Within r²SCAN+rVV10, orthorhombic NO<sub>2</sub>BiF<sub>6</sub> [Cmmm, No. 65] is found to have a theoretical lowest direct bandgap including spin-orbit interaction of 3.73 eV.
tetragonal MgCs<sub>2</sub>GeTe<sub>4</sub> [I-42m, No. 121] was studied in r²SCAN+rVV10, where its theoretical lowest direct bandgap including spin-orbit interaction equals 1.41 eV.
K2AuNbSe4 [Fddd] was studied in r²SCAN+rVV10, where its theoretical lowest direct bandgap including spin-orbit interaction equals 1.78 eV.
Within r²SCAN, Na$_{2}$Tl(CO$_{3}$)(PO$_{4}$) [P2$_{1}$/m] is found to have a theoretical lowest direct bandgap including spin-orbit interaction of 1.83 eV.
Within r²SCAN+rVV10, monoclinic HgCs<sub>2</sub>H<sub>2</sub>Br<sub>6</sub> [C2/m, No. 12] is found to have a theoretical lowest direct bandgap including spin-orbit interaction of 2.08 eV.
rhombohedral CdHfB<sub>2</sub>O<sub>6</sub> [R-3, No. 148] was studied in r²SCAN, where its theoretical lowest direct bandgap including spin-orbit interaction equals 5.15 eV.
Within r²SCAN, monoclinic IrK<sub>3</sub>F<sub>6</sub> [P2<sub>1</sub>/c, No. 14] is found to have a theoretical lowest direct bandgap including spin-orbit interaction of 2.81 eV.
Within r²SCAN+rVV10, trigonal SnAc<sub>2</sub>Cl<sub>2</sub> [P-3m1, No. 164] is found to have a theoretical lowest direct bandgap including spin-orbit interaction of 0.85 eV.
monoclinic TaBi<sub>2</sub>AgO<sub>6</sub> [P2<sub>1</sub>/c, No. 14] was studied in r²SCAN, where its theoretical lowest direct bandgap including spin-orbit interaction equals 2.61 eV.
Within r²SCAN, tetragonal HfRb<sub>2</sub>F<sub>6</sub> [P4<sub>2</sub>/mnm, No. 136] is found to have a theoretical lowest direct bandgap including spin-orbit interaction of 7.52 eV.